Formula & Space group & Theory & Result \\
\hline
Ni$_{13}$MnO$_{14}$ & No. 2 & r2SCAN+U & conventional cell volume (28 atoms) 259.3 Å³ \\
IrCo$_3$ & No. 221 & PBE & cell volume V 47.65 Å³; number of formula units Z 1 \\
YbPd2 & Fd-3m & PBEsol & volume of the unit cell 421.6 Å³; number of atoms in the cell 24 \\
MgCdInBi & No. 47 & PBEsol & unit cell volume (4 atoms) 99.14 Å³ \\
CdBiO$_2$I & No. 107 & AM05 & unit cell volume (10 atoms) 205.7 Å³ \\
GdGe17Si6O47F & P1 & r2SCAN & cell volume 977.8 Å³; number of atoms in the cell 72 \\
IrCuZnGa & No. 119 & PBEsol & volume of the unit cell (8 atoms) 105.2 Å³ \\
Cs$_2$PdS$_2$ & No. 71 & r2SCAN+rVV10 & volume of the conventional unit cell (Z = 2) 285.4 Å³ \\
W2HfTiO8 & Pmmm & PBEsol & unit cell volume 135.5 Å³; number of formula units Z 1; volume per atom 11.29 Å³ \\
PdTaNbS$_6$ & No. 8 & PBE+D3(BJ) & unit cell volume 333.9 Å³; number of formula units Z 2; volume per atom 18.55 Å³ \\
AgNaS & No. 63 & PBEsol & unit cell volume 247.7 Å³; number of atoms in the cell 12 \\
SrCaAlTaO$_6$ & No. 216 & r2SCAN & unit cell volume (Z = 4) 461.6 Å³; volume per atom 11.54 Å³ \\
NaLi$_2$AsO$_4$ & No. 31 & PBEsol & conventional cell volume (Z = 2) 184.0 Å³ \\
Rb3Tl2Cl5 & P4/mmm & r2SCAN+rVV10 & unit cell volume (Z = 1) 285.0 Å³ \\
ThFe$_4$Al$_8$ & No. 139 & r2SCAN & cell volume V (26 atoms) 390.3 Å³ \\
TiRuS3 & R-3 & r2SCAN+rVV10 & conventional cell volume (hexagonal axes, Z = 6) 493.8 Å³; volume per atom 16.46 Å³ \\
Sr$_2$BN$_2$I & No. 166 & revTPSS & volume of the unit cell (hexagonal axes, Z = 3) 423.6 Å³ \\
GeSeS & No. 24 & r2SCAN & cell volume V 315.7 Å³; number of formula units Z 4 \\
In$_6$P$_3$As$_2$Sb & No. 115 & GFN1-xTB (tight binding) & cell volume 338.1 Å³; number of atoms in the cell 12 \\
InGa$_5$Al$_4$P$_6$Sb$_4$ & No. 5 & SevenNet-0+D3(BJ) (machine-learned potential) & unit-cell volume 944.3 Å³; number of formula units Z 2 \\
Sc$_2$GeTe & No. 194 & SG4 & volume of the unit cell (8 atoms) 179.4 Å³ \\
ErAlO3 & Pnma & HSE06 & unit-cell volume (Z = 4) 199.4 Å³ \\
RbNaCaLu$_4$O$_8$ & No. 11 & r2SCAN & volume of the unit cell (30 atoms) 473.1 Å³ \\
NiAs-type TiAs & No. 194 & optB88-vdW & volume of the unit cell (4 atoms) 71.37 Å³ \\
Cd$_2$O(O$_2$) & No. 14 & r2SCAN & unit cell volume (10 atoms) 132.8 Å³; volume per atom 13.28 Å³ \\
BiAsSTe$_2$ & No. 160 & PBE+D3(BJ) & unit cell volume (hexagonal axes, 30 atoms) 807.1 Å³ \\
antifluorite Na$_2$Se & No. 225 & PET-MAD-S 1.6+D3(BJ) (machine-learned potential) & conventional cell volume 301.6 Å³; number of formula units Z 4 \\
ordered Ga$_{0.125}$Al$_{0.875}$P$_{0.25}$As$_{0.75}$ & No. 6 & PET-MAD-S 1.6+D3(BJ) (machine-learned potential) & volume of the unit cell (16 atoms) 351.2 Å³; volume per atom 21.95 Å³ \\
Ba$_5$PdHgPb & No. 69 & r2SCAN & unit cell volume 2594 Å³; number of atoms in the cell 64 \\
In$_4$B$_9$N$_{13}$ & No. 8 & r2SCAN & unit-cell volume 1821 Å³; number of formula units Z 6; volume per atom 11.67 Å³ \\
In$_2$Ga$_2$Se$_2$STe & No. 8 & SevenNet-0+D3(BJ) (machine-learned potential) & cell volume 441.7 Å³; number of formula units Z 2; volume per atom 27.60 Å³ \\
FeGa$_2$S$_5$ & No. 31 & r2SCAN+rVV10 & unit-cell volume 299.7 Å³; number of formula units Z 2; volume per atom 18.73 Å³ \\